Formula; Symmetry; Method; Incompressibility [GPa]; measured
K2HgTiSe4; I-42m; DFT (PBEsol); 26; -
CaRh2Si2; I4/mmm; r2SCAN meta-GGA; 131; -
V2RhIr5; Amm2; r2SCAN meta-GGA; 338; -
L21 Ru2MnSn; -; r2SCAN meta-GGA; 204; -
EuV2O6; C2/m; r2SCAN meta-GGA; 34; -
Y6RhZn; I4/mmm; r2SCAN meta-GGA; 54; -
Co8Li3ZnGe4; I4/mmm; r2SCAN meta-GGA; 136; -
Zr4Co2In4Sn; P2/m; r2SCAN meta-GGA; 101; -
Al4SeS3Cl4; P3m1; rVV10; 28; -
La3Ni7Ga2; R-3m; r2SCAN meta-GGA; 112; -
TiMo3Ga2C2; P3m1; r2SCAN meta-GGA; 193; -
chalcopyrite cadmium silicon phosphide; -; r2SCAN meta-GGA; 83; bulk modulus = 97 GPa (chalcopyrite)